Simulation summary

BLYP predicts that NaBrF2 (P63/mmc) has a cell volume V of 159.0 Å³ and a number of atoms in the cell of 8.

r2SCAN+rVV10 gives Na₃YCl₆ (R3̄) a cell volume V (hexagonal axes, Z = 6) of 1584 Å³.

GGA-PBE gives Ga₂PSb (P4̄m2) a cell volume V of 201.0 Å³ and a number of atoms in the cell of 8.

GGA-PBE gives Ta₄WZrC₆ (P3m1) a cell volume V of 136.2 Å³ and a number of atoms in the cell of 12.

HSE06 hybrid DFT predicts that MoAl₅ (R32) has a cell volume V (hexagonal axes) of 273.2 Å³ and a number of atoms in the cell of 18.

rigid-ion Morse (force field) gives Sr₂ZrTiO₆ (P4/mmm) a cell volume V (10 atoms) of 133.2 Å³.

r2SCAN meta-GGA gives Au₃Al (Pmmn) a cell volume V of 134.2 Å³ and a number of formula units Z of 2.

AM05 gives 3C-SiC (F-43m) a cell volume V (8 atoms) of 82.65 Å³ and a volume per atom of 10.33 Å³.

PET-MAD-S 1.6 (machine-learned potential) predicts that Sn₃Si₅C₄Ge₄ (Cm) has a cell volume V (32 atoms) of 553.3 Å³.

HSE06 hybrid DFT predicts that SnTe₂ (I4/mcm) has a cell volume V (Z = 4) of 378.9 Å³ and a volume per atom of 31.58 Å³.

r2SCAN+U gives Ni₃Pa(BO₃)₄ (C2) a cell volume V (Z = 2) of 395.6 Å³.

GGA-PBE predicts that hcp Cd (P63/mmc) has a cell volume V of 45.72 Å³ and a number of atoms in the cell of 2.